| Compound | Symmetry | Theory | Result | measured |
|---|---|---|---|---|
| scheelite-type lead tungsten oxide | - | r²SCAN | density 8.36 g/cm³; energy above competing phases -66 meV/atom; cohesive energy 5.78 eV/atom | density = 8.52 g/cm³ |
| MoCaAs2 | P63/mmc | r²SCAN | density 5.87 g/cm³; cohesive energy 4.10 eV/atom | - |
| Bi2AgSe3Cl | P21/m | PBE | density 7.11 g/cm³; energy above competing phases 21 meV/atom; cohesive energy 2.85 eV/atom | - |
| OH2BrCl3 | Cm | r²SCAN | density 1.99 g/cm³; energy above competing phases 48 meV/atom | - |
| InS | I4/mmm | r²SCAN | density 5.46 g/cm³; energy above competing phases 44 meV/atom; cohesive energy 3.34 eV/atom | InS (orthorhombic, Pnnm): density = 5.2 g/cm³ (298 K) |
| CrF2 | C2/c | r2SCAN+U | density 3.58 g/cm³; energy above competing phases 77 meV/atom | CrF2 (monoclinic, P21/c): density = 3.79 g/cm³ |
| CNSeI | Pnma | r2SCAN+D4 | density 3.64 g/cm³; energy above competing phases 490 meV/atom | - |
| VTa3O6 | R-3 | PBE | density 8.81 g/cm³; energy above competing phases 72 meV/atom; cohesive energy 7.18 eV/atom; states at Fermi level 0.42 per eV per atom | - |
| ZnAgKF6 | R-3m | r²SCAN | density 4.03 g/cm³; energy above competing phases 79 meV/atom; cohesive energy 3.23 eV/atom | - |
| trifluorosilanol (Si(OH)F3) | P-1 | r2SCAN+rVV10 | density 3.25 g/cm³; energy above competing phases 31 meV/atom; cohesive energy 4.87 eV/atom | - |
| Al6Fe6Ti | Immm | r²SCAN | density 5.19 g/cm³; energy above competing phases -1 meV/atom; cohesive energy 4.47 eV/atom; states at Fermi level 0.36 per eV per atom | - |
| FePa | Cmcm | r²SCAN | density 13.34 g/cm³; energy above competing phases 6 meV/atom; cohesive energy 5.53 eV/atom; states at Fermi level 0.78 per eV per atom | - |
| NbTiC2 | I41/amd | PBEsol | density 6.528 g/cm³; mean distance to the nearest neighbour 2.167 Å; lattice constant a 4.375 Å; lattice constant c 8.758 Å; mean distance from the Nb site to its 6 nearest neighbours 2.198 Å | - |
| lithium alanate (LiAlH4) | I41/a | r2SCAN+rVV10 | density 1.20 g/cm³; energy above competing phases 35 meV/atom; cohesive energy 2.65 eV/atom | LiAlH4 (P21/c): cohesive energy = 2.5439 eV per atom (298 K); LiAlH4 (monoclinic, P21/c): density = 0.9 g/cm³ |
| Li3Mn3GeAs2 | P-62m | r²SCAN | density 4.55 g/cm³; cohesive energy 3.17 eV/atom; states at Fermi level 0.26 per eV per atom | - |
| BiCl3 | P21/c | r2SCAN+D4 | density 4.98 g/cm³ | BiCl3 (Pna21): density = 4.75 g/cm³ (printed as specific gravity) |